First-principles data

Ga2Al2SbAs3 [P3m1] was studied in DFT (PBEsol), where its cell volume V equals 194.3 Å³ and its number of formula units Z equals 1. Ba8Sr7ZrO4(O2)14 [P1] was studied in DFT (r2SCAN), where its cell volume V equals 756.5 Å³ and its number of atoms in the cell equals 48. InBiBa2S5 [#36] was studied in revTPSS, where its cell volume V (36 atoms) equals 986.0 Å³. Within PBEsol+D3(BJ), AuI [#63] (remark: doubtful: it relaxed to a cell whose proportions differ from the given one's by over 8%) is found to have a cell volume V of 231.6 Å³ and a number of formula units Z of 4. Within PET-OMat-S (machine-learned potential), InScYN3 [#65] is found to have a cell volume V of 316.8 Å³ and a number of formula units Z of 4. ThOHCl [R-3m] was studied in vdW-DF2, where its cell volume V (hexagonal axes, 24 atoms) equals 431.5 Å³ and its volume per atom equals 17.98 Å³. gamma-AlTi [#123] was studied in r²SCAN+rVV10, where its cell volume V (Z = 1) equals 31.96 Å³. CaZnSnSe4 [Aem2] was studied in DFT (PBEsol), where its cell volume V equals 760.5 Å³ and its number of formula units Z equals 4. Within r²SCAN+rVV10, Hg3S2Se [C2] is found to have a cell volume V (12 atoms) of 298.4 Å³. Ca4GeTe2S3 [C2] was studied in DFT (r2SCAN), where its cell volume V equals 535.5 Å³ and its number of formula units Z equals 2. Within DFT (PBE), Heusler AlAu2Mn is found to have a cell volume V (16 atoms) of 260.5 Å³. Within DFT (r2SCAN), AlGaAu2Ba [#119] is found to have a cell volume V (Z = 2) of 232.4 Å³.